SrAsO3 (P1)
functional: r2SCAN
remark: signs depend on the cell's orientation
electronic term of the EO tensor element r41: -0.72 pm/V
electronic term of the EO tensor element r52: -0.72 pm/V
electronic term of the EO tensor element r63: -0.75 pm/V
electronic term of the EO tensor element r32: 0.22 pm/V
electronic term of the EO tensor element r62: -0.37 pm/V
electronic term of the EO tensor element r11: -0.08 pm/V

Co4P4Se3S (R3, no. 146), on the lattice of Rh4P4Se3S
functional: HSEsol
calculated direct band gap: 1.952 eV

GdAu3O6 (P-1, no. 2)
functional: r2SCAN
elastic shear modulus: 47 GPa
Young's modulus (Y): 123 GPa

beta-cadmium orthotellurate
functional: r2SCAN
cell volume per atom: 14 Å³/atom